First-principles data

NiPdPt2 [R-3m] by r2SCAN meta-GGA -> CIELAB lightness L* 86, CIELAB a* 0.00, colour coordinate b* 3, chroma C* 3
La4PdAl12 [Im-3m] by r2SCAN meta-GGA -> elastic tensor component C11 147 GPa, elastic tensor component C12 39.9 GPa, elastic tensor component C44 62.9 GPa
BiAlSeCl4 [I-4], at 300 K by r2SCAN+rVV10 -> 3rd-order/2nd-order force ratio in percent for thermal displacements with classical statistics 19, four-phonon share of heat-carrying phonon scattering in per cent 27, off-diagonal contribution to lattice thermal conductivity in percent 53
stannite CCdTS, under uniaxial strain of +3.6% in the [100] direction by r2SCAN meta-GGA -> minimum optical phonon frequency ω_min at the Γ point (imaginary modes negative) 57.93 1/cm
zinc selenite [Pbca] by r2SCAN meta-GGA -> hole effective mass along c 3.8 m_0, b-axis hole effective mass 3.9 m_0, hole effective mass along the a axis 5.7 m_0
La2Rh3PtGe4 [P-4m2] by r2SCAN meta-GGA -> plasma energy 3.80 eV, square root of the mean-square Fermi velocity 4.51 ×10⁵ m/s, ρ·λ 16.1 ×10⁻¹⁶ Ω m², ωp,min 1.84 eV, ħω_p (max) 4.47 eV, resistivity × MFP along the best axis 11.7 ×10⁻¹⁶ Ω m²
Al(001) on a CoSi2(110) (fluorite structure) substrate by r2SCAN+rVV10 -> interfacial spacing d 1.94 Å
CaLaPt8Ga2 [P6/mmm] by r2SCAN meta-GGA -> E_f -0.89 eV per atom
KMnScF6 [P-31c] by HSE06 hybrid DFT -> theoretical min. direct gap 5.71 eV
Ir3Co [I4/mmm], under uniaxial strain of -1% in the [001] direction by PBEsol+DMFT -> maximum PM-phase persistent d-shell moment 0.492 Bohr magnetons, largest instantaneous d-shell moment m_inst 1.563 Bohr magnetons, quasiparticle mass enhancement 1.339
HfCoPtZn [F-43m] by r2SCAN meta-GGA -> shear modulus 62.5 GPa, elastic modulus (E) 168 GPa, lateral contraction ratio ν 0.34, crystal density 13.7 g/cm^3, bulk modulus B 175 GPa, Ranganathan–Ostoja-Starzewski anisotropy index 1.1
Zr2Pd2InBi [I-42d], 600 K by r2SCAN meta-GGA -> phononic part of the thermal conductivity for heat flow along the crystallographic a axis 3.8 W/m·K, κ_lat (b axis) 3.8 W/m·K, lattice thermal conductivity along the c axis 3.7 W/m·K